Within PBEsol+DMFT, infinite-layer LaNiO₂ (P = 15 GPa) is found to have an electronic heat capacity coefficient of 24.876 mJ/(mol K²).
Within PBEsol+DMFT, CoCu₄Ru₃ in Amm2, orthorhombic is found to have an electronic heat capacity coefficient of 27.080 mJ/(mol K²).